Computed values

According to DFT (LDA), GeBiSb3Se7 (P3m1) has a conventional cell volume of 298.4 Å³, a number of formula units Z of 1 and a volume per atom of 24.86 Å³.